{"formula": "RbK2Tl2Cl5", "sg": "Immm", "xc": "r²SCAN+rVV10", "unit-cell volume (Z = 2) [Å³]": 639.0}
{"formula": "SnSi3O8", "sg": "C2, No. 5", "xc": "rigid-ion Morse (force field)", "unit-cell volume [Å³]": 354.5, "number of formula units Z": 2}
{"formula": "ScCo3C", "sg": "Pm-3m", "xc": "r2SCAN meta-GGA", "unit-cell volume (Z = 1) [Å³]": 54.06, "volume per atom [Å³]": 10.81}
{"formula": "Al3Ga2Ta", "sg": "P-4m2, No. 115", "xc": "r²SCAN+SOC", "unit-cell volume [Å³]": 100.5, "number of formula units Z": 1}
{"formula": "SnIn2O5", "sg": "Pnma, No. 62", "xc": "SevenNet-l3i5 (machine-learned potential)", "unit-cell volume (Z = 4) [Å³]": 477.5, "volume per atom [Å³]": 14.92}
{"formula": "RuNi", "sg": "P4/mmm, No. 123", "xc": "DFT (PBEsol)", "unit-cell volume [Å³]": 23.81, "number of atoms in the cell": 2, "volume per atom [Å³]": 11.91}
{"formula": "In2ZnNi2", "sg": "Immm, No. 71", "xc": "r2SCAN meta-GGA", "unit-cell volume [Å³]": 156.5, "number of formula units Z": 2}
{"formula": "AsAt3", "sg": "R-3", "xc": "rev-vdW-DF2", "unit-cell volume (hexagonal axes) [Å³]": 946.0, "number of formula units Z": 6}
{"formula": "TiZrC", "sg": "C2/m, No. 12", "xc": "SOGGA", "unit-cell volume [Å³]": 176.7, "number of atoms in the cell": 12}
{"formula": "ZrGeTe4", "sg": "Cmc21, No. 36", "xc": "r²SCAN+rVV10", "unit-cell volume [Å³]": 721.7, "number of atoms in the cell": 24, "volume per atom [Å³]": 30.07}
{"formula": "SnSeTe", "sg": "C2/m, No. 12", "xc": "BEEF-vdW", "remark": "doubtful: it relaxed to a cell whose proportions differ from the given one's by over 8%", "unit-cell volume (12 atoms) [Å³]": 389.7}
{"formula": "CaLa2NiPt8", "sg": "R-3m", "xc": "r2SCAN meta-GGA", "unit-cell volume (hexagonal axes) [Å³]": 673.2, "number of formula units Z": 3}
{"formula": "In4Ga3BAl2Sb10", "sg": "C2, No. 5", "xc": "r2SCAN meta-GGA", "unit-cell volume (40 atoms) [Å³]": 1206}
{"formula": "BiFe", "sg": "Cmcm, No. 63", "xc": "MACE-MPA-0 (machine-learned potential)", "remark": "not the ground state; doubtful: it relaxed to a cell whose proportions differ from the given one's by over 8%", "unit-cell volume [Å³]": 169.9, "number of atoms in the cell": 8, "volume per atom [Å³]": 21.24}
{"formula": "ordered ZnS0.5Se0.5", "sg": "P3m1, No. 156", "xc": "DFT (PBEsol)", "unit-cell volume [Å³]": 83.07, "number of atoms in the cell": 4, "volume per atom [Å³]": 20.77}
{"formula": "Ni2RuSi4", "sg": "R-3m, No. 166", "xc": "DFT-LDA", "unit-cell volume (hexagonal axes) [Å³]": 272.0, "number of formula units Z": 3}
{"formula": "SnSrSb2O8", "sg": "C2/m, No. 12", "xc": "r2SCAN meta-GGA", "unit-cell volume (Z = 2) [Å³]": 364.2, "volume per atom [Å³]": 15.18}
{"formula": "CuInSb", "sg": "P3m1", "xc": "SevenNet-l3i5 (machine-learned potential)", "unit-cell volume [Å³]": 71.49, "number of atoms in the cell": 3, "volume per atom [Å³]": 23.83}
{"formula": "VTiB4", "sg": "P6/mmm, No. 191", "xc": "PET-MAD-S 1.6 (machine-learned potential)", "unit-cell volume (6 atoms) [Å³]": 48.64}
{"formula": "Mg3HgTe4", "sg": "Cm, No. 8", "xc": "DFT (PBEsol)", "unit-cell volume [Å³]": 539.3, "number of formula units Z": 2}
{"formula": "PtTi3S3Se5", "sg": "P3m1, No. 156", "xc": "r²SCAN+rVV10", "unit-cell volume (Z = 1) [Å³]": 253.4, "volume per atom [Å³]": 21.12}
{"formula": "Cu2CoF6", "sg": "C2/m", "xc": "r²SCAN+U", "unit-cell volume [Å³]": 216.7, "number of formula units Z": 2}
{"formula": "Na2Li2Ba3SrH12", "sg": "P-4m2", "xc": "DFT (PBE)", "unit-cell volume [Å³]": 274.1, "number of formula units Z": 1}
{"formula": "SnGeSe4", "sg": "C2/m", "xc": "rVV10", "remark": "doubtful: it relaxed to a cell whose proportions differ from the given one's by over 8%", "unit-cell volume [Å³]": 302.5, "number of formula units Z": 2}
{"formula": "ordered In0.5Al0.5BN2", "sg": "I-42m, No. 121", "xc": "PET-OMAD-S (machine-learned potential)", "unit-cell volume [Å³]": 143.5, "number of atoms in the cell": 16}
{"formula": "Mg2SiO4", "sg": "Fddd", "xc": "r²SCAN+D3(BJ)-ATM", "unit-cell volume (Z = 8) [Å³]": 577.8}
{"formula": "SnSb2TeSe3", "sg": "P1, No. 1", "xc": "rev-vdW-DF2", "unit-cell volume (Z = 3) [Å³]": 601.3}
{"formula": "CuNiSbAs", "sg": "P3m1, No. 156", "xc": "PET-OMat-S (machine-learned potential)", "unit-cell volume (Z = 1) [Å³]": 68.39}
{"formula": "BaPdP", "sg": "I41md", "xc": "r2SCAN meta-GGA", "unit-cell volume (Z = 4) [Å³]": 288.9}
{"formula": "SnAl2ZnN4", "sg": "Pm, No. 6", "xc": "DFT (PBEsol)", "unit-cell volume (Z = 1) [Å³]": 95.35}
{"formula": "V4Co3Ru", "sg": "Im-3m", "xc": "HSEsol", "unit-cell volume (Z = 2) [Å³]": 194.5}
{"formula": "Y3GaO6", "sg": "Cmc21", "xc": "r2SCAN meta-GGA", "unit-cell volume [Å³]": 531.2, "number of formula units Z": 4, "volume per atom [Å³]": 13.28}